Compound & Space group & System & Functional & Remark & Result \\
\hline
nitrogen oxychloride (NOCl) & P2_1/c & - & r²SCAN+rVV10, harmonic & - & band-edge frequency ratio f_upper/f_lower of the first phononic bandgap calculated with r2SCAN (1 if no gap exists) 1.14; zero-point energy (r2SCAN) 71.8 meV atom⁻¹; r²SCAN-calculated S_vib at 298 K 97.2 J/(mol K) \\
cadmium oxyorthosilicate (Cd3SiO5) & P4/nmm & - & r²SCAN, harmonic & - & band-edge frequency ratio f_upper/f_lower of the first phononic bandgap calculated with r2SCAN (1 if no gap exists) 1.49; zero-point energy (r2SCAN) 65.0 meV atom⁻¹; r²SCAN-calculated S_vib at 298 K 212.4 J/(mol K) \\
A15 Zr3Sn & - & - & r2SCAN & - & E_above_hull 24 meV atom⁻¹; atomization energy per atom 5.48 eV/atom; total DOS at the Fermi energy 1.00 per eV per atom; γ_band 9.40 mJ/(mol K²); density ρ 7.28 g/cm³; formation energy per atom including spin-orbit coupling -0.399 eV/atom \\
MgY2Al & Fm-3m & - & r2SCAN & - & lowest optical phonon frequency at Γ (imaginary shown as negative) 159.9 1/cm; mean coefficient of linear thermal expansion at T = 300 K 11.42 ×10⁻⁶ K⁻¹; mode-averaged Grüneisen parameter at T = 300 K 1.236; Cp at 300 K 96.60 J/(mol K); standard entropy at 298.15 K 135.00 J/(mol K) \\
amorphous (HfO2)0.667(Al2O3)0.247(Ta2O5)0.087 & - & - & r²SCAN+rVV10 & a learned potential made the glass & vibrational contribution to the entropy at 300 K 2.16 k_B per atom; ZPE 75.7 meV atom⁻¹ \\
Hf2NbGa & P4/mmm & - & r2SCAN & - & E_above_hull 92 meV atom⁻¹; atomization energy per atom 5.76 eV/atom; total DOS at the Fermi energy 0.94 per eV per atom; γ_band 8.92 mJ/(mol K²); density ρ 11.28 g/cm³; formation energy per atom including spin-orbit coupling -0.269 eV/atom \\
YFe3Ge2 & P6_3/mmc & - & r2SCAN & - & E_above_hull 17 meV atom⁻¹; atomization energy per atom 4.69 eV/atom; total DOS at the Fermi energy 0.56 per eV per atom; γ_band 7.98 mJ/(mol K²); density ρ 6.97 g/cm³ \\
Fe4Ni15Sn & P4/mmm & - & r2SCAN & - & E_above_hull 13 meV atom⁻¹; atomization energy per atom 4.70 eV/atom; total DOS at the Fermi energy 0.57 per eV per atom; γ_band 26.8 mJ/(mol K²); density ρ 9.05 g/cm³; formation energy per atom including spin-orbit coupling -0.118 eV/atom \\
YTi4Rh5 & P4/mmm & - & r2SCAN & - & E_above_hull 16 meV atom⁻¹; atomization energy per atom 5.82 eV/atom; total DOS at the Fermi energy 0.79 per eV per atom; γ_band 18.6 mJ/(mol K²); density ρ 8.35 g/cm³ \\
Sr4Pt2Cu & R-3m & - & r2SCAN & - & E_above_hull 92 meV atom⁻¹; atomization energy per atom 3.73 eV/atom; total DOS at the Fermi energy 0.61 per eV per atom; γ_band 10.01 mJ/(mol K²); density ρ 6.70 g/cm³; formation energy per atom including spin-orbit coupling -0.487 eV/atom \\
YbCmS3 & Cmcm & - & r2SCAN & - & atomization energy per atom 5.09 eV/atom; total DOS at the Fermi energy 0.43 per eV per atom; γ_band 1.21 ×10⁻⁴ k_B/K per atom; density ρ 7.49 g/cm³; total moment μ_tot 6.07 μB per formula unit; formation energy per atom including spin-orbit coupling -2.160 eV/atom \\
Mn3SbTe3 & P6_3/m & - & r²SCAN+rVV10 & - & phonon contribution to the entropy (T = 50 K) 49.7 J/(mol K); phonon contribution to the entropy (T = 100 K) 125.3 J/(mol K); phonon contribution to the entropy (T = 200 K) 230.3 J/(mol K); phonon contribution to the entropy (T = 298 K) 296.1 J/(mol K); phonon contribution to the entropy (T = 600 K) 416.5 J/(mol K); phonon contribution to the entropy (T = 1000 K) 505.4 J/(mol K) \\
FeCoP & P4/nmm & - & r2SCAN & - & E_above_hull 48 meV atom⁻¹; atomization energy per atom 4.64 eV/atom; total DOS at the Fermi energy 0.37 per eV per atom; γ_band 2.64 mJ/(mol K²); density ρ 7.20 g/cm³ \\
Mg3RuZn8 & P3m1 & - & r2SCAN & - & E_above_hull 30 meV atom⁻¹; atomization energy per atom 2.09 eV/atom; total DOS at the Fermi energy 0.18 per eV per atom; γ_band 5.2 mJ/(mol K²); density ρ 6.45 g/cm³ \\
La3As2P & Immm & - & r²SCAN+rVV10 & - & E_above_hull 3 meV atom⁻¹; atomization energy per atom 5.55 eV/atom; total DOS at the Fermi energy 0.02 per eV per atom; γ_band 0.30 mJ/(mol K²); density ρ 5.73 g/cm³ \\
Sr2NiZn & R3m & double counting: fixed, bands: r2scan, kelvin: 600 & r²SCAN+DMFT at 600 K with a fixed double counting & - & magnetic-ion contribution to the states at the poorer edge of the DMFT gap (0 if there is no gap or a wide band sets it) 0.00 %; electronic heat capacity coefficient by DMFT 5.68 mJ/(mol K²) \\